Within r2SCAN+U, CeVO3 (space group P21/c) is found to have an incompressibility of 181 GPa.
Within r2SCAN+rVV10, Ni(N₂H₄)₃(NO₃)₂ (space group P3̄c1) is found to have a number of electrons in occupied 1s states per H atom of 0.4 and an occupied H 1s band center relative to the valence band maximum of -7.39 eV.
KCdZn₂(BO₃)₂F (space group P3̄1c) was studied in r2SCAN+rVV10, where its formation energy from the elements equals -2.22 eV per atom.
Mg₂Ge₂P₃As (space group C2) was studied in PET-MAD-S 1.6 (machine-learned potential), where its incompressibility equals 63 GPa.
Within r²SCAN, MgAuIn (space group F4̄3m) is found to have a wavenumber of the lowest-lying optical phonon at the Brillouin zone centre (negative if imaginary) of 127.4 1/cm.
Within r²SCAN, BaC₂ (space group C2/c) is found to have a hole effective mass along the b axis of 2.8 m_0, a m* of holes at 3° from the a-axis of 3.4 m_0 and a valence-band hole effective mass at an angle of 3° to the reciprocal axis c* of 4.9 m_0.
Holes in HoD3-type SmH₃ was studied in r2SCAN+SOC (remark: The undoped crystal's own electrons and holes change the coefficient by 10 μV/K or more up to 10¹⁸ per cm³ at 300 K, up to 10¹⁹ at 600 K and up to 10¹⁹ at 900 K, and the second set's often at heavier doping and lower temperature too. Those values hang on the gap, and on giving electrons and holes the same relaxation time. r2SCAN usually makes a gap too narrow. In the DFT code and without spin-orbit coupling, HSE06 gives these bands a gap of 0.43 eV), where its max. power factor/τ (T = 300 K) equals 2.5 ×10¹⁰ W/(m K² s), its max. power factor/τ (T = 600 K) equals 6.8 ×10¹⁰ W/(m K² s) and its max. power factor/τ (T = 900 K) equals 12 ×10¹⁰ W/(m K² s).
Within r2SCAN+rVV10, Cs₂Bi₂ZnS₅ (space group Pnma) is found to have an E above hull of 0.0 meV/atom, a crystal binding energy relative to isolated atoms of 3.33 eV per atom, a theoretical density of 5.14 g cm⁻³ and a ΔEf with SOC of -0.887 eV per atom.
Within LDA, KYO₂ (space group P6₃/mmc) (remark: doubtful: it includes the strain energy of another functional's geometry) is found to have a formation energy from the elements of -3.14 eV per atom.
Within r²SCAN, interstitial indium diffusion in bulk 2H-MoS₂ (space group P6₃/mmc) (charge state +1) (remark: r2SCAN's barrier changed by -0.25 eV from the smaller supercell to the larger, so it may not be converged in the cell's size) is found to have a migration energy in the (0 0 1) plane of 1.43 eV.
Within r2SCAN+SOC, UCu2Ge2 (space group I4/mmm) is found to have a net magnetic moment μ of 0.52 Bohr magnetons per atom. Experiment gives it a saturation moment per atom of 0.176 μB.
Within r2SCAN+rVV10, Pd₂Au₂MoTe₅ (space group P3̄) is found to have a formation energy from the elements of -0.20 eV per atom.